Simulation summary

- TiNi₄Pt₇ [#2]: r2SCAN field gradient Vzz (Ti) 2.12 ×10²¹ V/m², field gradient's asymmetry (Ti) 0.43, quadrupole coupling size (Ti) 12.6 MHz, highest NQR line (Ti) 2.66 MHz
- VO₂ [#15]: r2SCAN+U density 3.85 g/cm³, energy above competing phases 22 meV/atom [measured: VO2 (P21/c): density = 4.65 g/cm³]
- CaCuF₄ [#30]: r2SCAN nearest neighbours (Cu–F) 1.84 Å, nearest neighbours (Ca–F) 2.19 Å
- CaAu₃Al₇ [#167]: r2SCAN resistivity times mean free path along worst axis 23.5 ×10⁻¹⁶ Ω m²
- FeIr2 [C2/m], (100) surface, 18.6 Å film: r2SCAN (remark: not the ground state) net moment 1.16 μB per atom
- NaBaTa₂O₆ [#65], neutral sodium on the tantalum site, 30-atom cell: r2SCAN+D3(BJ) density of states within about 0.4 eV of the Fermi level 0.513 states/eV per atom
- RbICl2 [R-3m]: HISS calculated band gap 3.73 eV
- Sc₅Ga₄ [#12]: r2SCAN nearest neighbours (Ga–Ga) 2.53 Å, nearest neighbours (Sc–Ga) 2.75 Å
- Cd4Zn2SeS3Te2 [C2]: HSE06 lowest optical phonon at the zone centre (negative if imaginary) 39.89 cm⁻¹
- SnS2 [Imma], (211) surface: r2SCAN+rVV10 surface energy 0.31 J/m²
- a-Ca₃AlGa: r2SCAN (remark: a learned potential made the glass) harmonic heat capacity (500 K) 0.566 J/(g K), harmonic heat capacity (600 K) 0.568 J/(g K)
- CeGa₆ [#125]: r2SCAN permittivity at 633 nm (ε1) 5.9, permittivity at 633 nm (ε2) 31
- La₅Sn₃Cl [#193]: r2SCAN electrons per atom (filled shells, Sn 5p) 3.0, band centre from the Fermi level (filled shells, Sn 5p) -1.53 eV, electrons per atom (filled shells, Cl 3p) 5.3, band centre from the Fermi level (filled shells, Cl 3p) -6.56 eV
- La₂Ir₂GeSi [#99]: r2SCAN volume 22.2 Å³ per atom
- CoPtAl₂ [#1]: r2SCAN (remark: doubtful: it includes the strain energy of another functional's geometry) energy of formation -0.76 eV per atom
- Zr₆Ga₂B [#189]: r2SCAN elastic constant (C11) 184 GPa, elastic constant (C12) 56.7 GPa, elastic constant (C13) 91.6 GPa, elastic constant (C33) 180 GPa, elastic constant (C44) 65.1 GPa
- Ba₂(C₂HO₄)₂(C₂O₄)·2H₂O [#14]: r2SCAN+rVV10 mean electron mass 3.80 electron masses
- CuInP₂Se₆ [#163]: HSE06 calculated least direct gap 1.27 eV, calculated band gap with spin-orbit coupling 1.25 eV
- CuAlGeTe4 [I-4]: r2SCAN+rVV10 rms displacement along one axis at 298 K (Cu) 0.129 Å, rms displacement along one axis at 298 K (Al) 0.115 Å, rms displacement along one axis at 298 K (Ge) 0.106 Å, rms displacement along one axis at 298 K (Te) 0.110 Å
- LaAu₂Ge₂ [#129], neutral interstitial oxygen, 40-atom cell, from the pure elements: r2SCAN defect formation energy -2.29 eV
- NpSbS [#129]: HSE06 (remark: doubtful) lowest optical phonon at the zone centre (negative if imaginary) -140.2 cm⁻¹
- La2Pd2O5 [P42/m], at 300 K: r2SCAN frequency below which heat is carried (50%) 53 cm-1, frequency below which heat is carried (90%) 150 cm-1
- I-4 Zr3Te(101) on Fm-3m Cu(110), fit 2: r2SCAN+rVV10 work of separation 2.78 J/m², shortest distance across 2.48 Å, contact potential -1.02 eV
- CaTiSe₂ [#11]: r2SCAN volume 22.6 Å³ per atom